Calculated properties

At the r2SCAN meta-GGA level, Y4Mo2Ga3C3 [C2/c, monoclinic] shows an energy above hull of 32 meV/atom, a cohesive energy of 5.47 eV/atom, a states at Fermi level of 0.44 per eV per atom, an unenhanced Sommerfeld coefficient of 12.4 mJ/(mol K²) and a density of 6.32 g/cm³.